1. Ta2BaSe2S4 in #8: vdW-DF3-opt1 (remark: doubtful: it includes the strain energy of another functional's geometry) alloy formation enthalpy from the C2/m parent compounds BaTa2S6 and BaTa2Se6 -11.81 meV/atom